Computed values

[r2SCAN] BaRhSi2 [Cmcm]: Ba 5d projected DOS at the Fermi level (states/eV per Ba atom) = 0.31, Rh 4d projected DOS at the Fermi level (states/eV per Rh atom) = 0.36, Si 3p projected DOS at the Fermi level (states/eV per Si atom) = 0.30
[r2SCAN] Ba2AgZn5 [Cmcm, #63]: Ba 5d projected DOS at the Fermi level (states/eV per Ba atom) = 0.98, Ag 4d projected DOS at the Fermi level (states/eV per Ag atom) = 0.023, Zn 3d projected DOS at the Fermi level (states/eV per Zn atom) = 0.005
[r2SCAN] SrMg9Ir2 [I41/amd, #141]: Sr 4d projected DOS at the Fermi level (states/eV per Sr atom) = 0.84, Ir 5d projected DOS at the Fermi level (states/eV per Ir atom) = 0.40
[r2SCAN] La2Cu3GaGe4 [P-4m2, #115]: La 5d projected DOS at the Fermi level (states/eV per La atom) = 0.22, La 4f projected DOS at the Fermi level (states/eV per La atom) = 0.079, Cu 3d projected DOS at the Fermi level (states/eV per Cu atom) = 0.072, Ga 4s projected DOS at the Fermi level (states/eV per Ga atom) = 0.058, Ga 4p projected DOS at the Fermi level (states/eV per Ga atom) = 0.076, Ge 4s projected DOS at the Fermi level (states/eV per Ge atom) = 0.025
[r2SCAN] MgAg7Al4 [P-3m1]: Ag 4d projected DOS at the Fermi level (states/eV per Ag atom) = 0.038, Al 3p projected DOS at the Fermi level (states/eV per Al atom) = 0.33
[r2SCAN] Hf3PdAl3Ge2 [P-62m, #189]: Hf 5d projected DOS at the Fermi level (states/eV per Hf atom) = 1.02, Pd 4d projected DOS at the Fermi level (states/eV per Pd atom) = 0.16, Al 3p projected DOS at the Fermi level (states/eV per Al atom) = 0.13, Ge 4s projected DOS at the Fermi level (states/eV per Ge atom) = 0.007, Ge 4p projected DOS at the Fermi level (states/eV per Ge atom) = 0.078
[r2SCAN+U] BaYMn2O5 [P4/nmm]: Ba 5d projected DOS at the Fermi level (states/eV per Ba atom) = 0.001, Y 4d projected DOS at the Fermi level (states/eV per Y atom) = 0.006, Mn 3d projected DOS at the Fermi level (states/eV per Mn atom) = 0.17, O 2p projected DOS at the Fermi level (states/eV per O atom) = 0.046
[r2SCAN] Zr4AlSnN2 [P-6m2, #187]: Zr 4d projected DOS at the Fermi level (states/eV per Zr atom) = 0.59, Al 3p projected DOS at the Fermi level (states/eV per Al atom) = 0.17, Sn 5s projected DOS at the Fermi level (states/eV per Sn atom) = 0.015, Sn 5p projected DOS at the Fermi level (states/eV per Sn atom) = 0.18, N 2p projected DOS at the Fermi level (states/eV per N atom) = 0.067
[r2SCAN] Fe3Pd4Cu [I4/mmm]: Fe 3d projected DOS at the Fermi level (states/eV per Fe atom) = 0.92, Pd 4d projected DOS at the Fermi level (states/eV per Pd atom) = 0.21, Cu 3d projected DOS at the Fermi level (states/eV per Cu atom) = 0.16
[r2SCAN] Y2AgGa3 [P3m1, #156]: Y 4d projected DOS at the Fermi level (states/eV per Y atom) = 0.36, Ag 4d projected DOS at the Fermi level (states/eV per Ag atom) = 0.039, Ga 4s projected DOS at the Fermi level (states/eV per Ga atom) = 0.015, Ga 4p projected DOS at the Fermi level (states/eV per Ga atom) = 0.12
[r2SCAN] Ba2Zn6Ge3 [P-62m, #189]: Ba 5d projected DOS at the Fermi level (states/eV per Ba atom) = 0.52, Zn 3d projected DOS at the Fermi level (states/eV per Zn atom) = 0.006, Ge 4s projected DOS at the Fermi level (states/eV per Ge atom) = 0.008, Ge 4p projected DOS at the Fermi level (states/eV per Ge atom) = 0.18
[r2SCAN] LaCu5In7 [Imm2, #44]: La 5d projected DOS at the Fermi level (states/eV per La atom) = 0.58, La 4f projected DOS at the Fermi level (states/eV per La atom) = 0.13, Cu 3d projected DOS at the Fermi level (states/eV per Cu atom) = 0.075, In 5s projected DOS at the Fermi level (states/eV per In atom) = 0.081, In 5p projected DOS at the Fermi level (states/eV per In atom) = 0.24
[r2SCAN] ordered Ba0.5Sr0.375Ca0.125 [C2/m, #12]: Ba 5d projected DOS at the Fermi level (states/eV per Ba atom) = 0.51, Sr 4d projected DOS at the Fermi level (states/eV per Sr atom) = 0.31, Ca 3d projected DOS at the Fermi level (states/eV per Ca atom) = 0.19
[r2SCAN] Ni5InSb [P4/mmm]: Ni 3d projected DOS at the Fermi level (states/eV per Ni atom) = 0.29, In 5s projected DOS at the Fermi level (states/eV per In atom) = 0.045, In 5p projected DOS at the Fermi level (states/eV per In atom) = 0.15, Sb 5s projected DOS at the Fermi level (states/eV per Sb atom) = 0.013, Sb 5p projected DOS at the Fermi level (states/eV per Sb atom) = 0.20
[r2SCAN] ScMg8Au6 [R-3, #148]: Sc 3d projected DOS at the Fermi level (states/eV per Sc atom) = 0.90, Au 5d projected DOS at the Fermi level (states/eV per Au atom) = 0.032
[r2SCAN] MgAg2Ga4 [Imm2, #44]: Ag 4d projected DOS at the Fermi level (states/eV per Ag atom) = 0.063, Ga 4s projected DOS at the Fermi level (states/eV per Ga atom) = 0.091, Ga 4p projected DOS at the Fermi level (states/eV per Ga atom) = 0.42
[r2SCAN] Ca3ZnIn3Ge2 [P-62m, #189]: Ca 3d projected DOS at the Fermi level (states/eV per Ca atom) = 0.25, Zn 3d projected DOS at the Fermi level (states/eV per Zn atom) = 0.017, In 5s projected DOS at the Fermi level (states/eV per In atom) = 0.10, In 5p projected DOS at the Fermi level (states/eV per In atom) = 0.31, Ge 4s projected DOS at the Fermi level (states/eV per Ge atom) = 0.057, Ge 4p projected DOS at the Fermi level (states/eV per Ge atom) = 0.27
[r2SCAN] Ti4Mn2Zn3C3 [C2/c]: Ti 3d projected DOS at the Fermi level (states/eV per Ti atom) = 0.60, Mn 3d projected DOS at the Fermi level (states/eV per Mn atom) = 0.48, Zn 3d projected DOS at the Fermi level (states/eV per Zn atom) = 0.010, C 2p projected DOS at the Fermi level (states/eV per C atom) = 0.078
[r2SCAN] Ca3RuO6 [R-3]: Ca 3d projected DOS at the Fermi level (states/eV per Ca atom) = 0.059, Ru 4d projected DOS at the Fermi level (states/eV per Ru atom) = 1.85, O 2p projected DOS at the Fermi level (states/eV per O atom) = 0.44
[r2SCAN+rVV10] Y8P3Te3Se [R-3m, #166]: Y 4d projected DOS at the Fermi level (states/eV per Y atom) = 0.61, P 3p projected DOS at the Fermi level (states/eV per P atom) = 0.062, Te 5s projected DOS at the Fermi level (states/eV per Te atom) = 0.004, Te 5p projected DOS at the Fermi level (states/eV per Te atom) = 0.079, Se 4p projected DOS at the Fermi level (states/eV per Se atom) = 0.037
[r2SCAN] Pu2RuAg [P4/mmm, #123]: Pu 6d projected DOS at the Fermi level (states/eV per Pu atom) = 0.27, Pu 5f projected DOS at the Fermi level (states/eV per Pu atom) = 1.46, Ru 4d projected DOS at the Fermi level (states/eV per Ru atom) = 0.55, Ag 4d projected DOS at the Fermi level (states/eV per Ag atom) = 0.023
[r2SCAN] ordered Zr2Sn0.5Si0.5 [P4/mcc, #124]: Zr 4d projected DOS at the Fermi level (states/eV per Zr atom) = 0.55, Sn 5s projected DOS at the Fermi level (states/eV per Sn atom) = 0.011, Sn 5p projected DOS at the Fermi level (states/eV per Sn atom) = 0.095, Si 3p projected DOS at the Fermi level (states/eV per Si atom) = 0.11
[r2SCAN] Fe13Co2 [C2/m]: Fe 3d projected DOS at the Fermi level (states/eV per Fe atom) = 0.65, Co 3d projected DOS at the Fermi level (states/eV per Co atom) = 0.29
[r2SCAN] Mg2Ru5B4 [Pbam, #55]: Ru 4d projected DOS at the Fermi level (states/eV per Ru atom) = 0.78, B 2p projected DOS at the Fermi level (states/eV per B atom) = 0.093
[r2SCAN] MgCrIr4Ga2 [P4/mmm]: Cr 3d projected DOS at the Fermi level (states/eV per Cr atom) = 0.60, Ir 5d projected DOS at the Fermi level (states/eV per Ir atom) = 0.24, Ga 4s projected DOS at the Fermi level (states/eV per Ga atom) = 0.006, Ga 4p projected DOS at the Fermi level (states/eV per Ga atom) = 0.037
[r2SCAN] HfCoNiZn [F-43m]: Hf 5d projected DOS at the Fermi level (states/eV per Hf atom) = 0.53, Co 3d projected DOS at the Fermi level (states/eV per Co atom) = 0.25, Ni 3d projected DOS at the Fermi level (states/eV per Ni atom) = 0.35, Zn 3d projected DOS at the Fermi level (states/eV per Zn atom) = 0.013
[r2SCAN] Zr6FePd2 [P-62m]: Zr 4d projected DOS at the Fermi level (states/eV per Zr atom) = 1.13, Fe 3d projected DOS at the Fermi level (states/eV per Fe atom) = 0.74, Pd 4d projected DOS at the Fermi level (states/eV per Pd atom) = 0.27
[r2SCAN] Rh5Pt7 [P-1]: Rh 4d projected DOS at the Fermi level (states/eV per Rh atom) = 1.77, Pt 5d projected DOS at the Fermi level (states/eV per Pt atom) = 1.13
[r2SCAN] Ni5Rh2Cu2 [C2/m, #12]: Ni 3d projected DOS at the Fermi level (states/eV per Ni atom) = 0.90, Rh 4d projected DOS at the Fermi level (states/eV per Rh atom) = 0.88, Cu 3d projected DOS at the Fermi level (states/eV per Cu atom) = 0.22
[r2SCAN+rVV10] Rb2MgGaSb2 [Ibam, #72]: Ga 4s projected DOS at the Fermi level (states/eV per Ga atom) = 0.24, Ga 4p projected DOS at the Fermi level (states/eV per Ga atom) = 0.056, Sb 5s projected DOS at the Fermi level (states/eV per Sb atom) = 0.005, Sb 5p projected DOS at the Fermi level (states/eV per Sb atom) = 0.15
[r2SCAN] La4MgZn [P4/mmm]: La 5d projected DOS at the Fermi level (states/eV per La atom) = 0.71, La 4f projected DOS at the Fermi level (states/eV per La atom) = 0.085, Zn 3d projected DOS at the Fermi level (states/eV per Zn atom) = 0.009
[r2SCAN] Zr3Rh4Sn [Pm]: Zr 4d projected DOS at the Fermi level (states/eV per Zr atom) = 0.65, Rh 4d projected DOS at the Fermi level (states/eV per Rh atom) = 0.29, Sn 5s projected DOS at the Fermi level (states/eV per Sn atom) = 0.033, Sn 5p projected DOS at the Fermi level (states/eV per Sn atom) = 0.29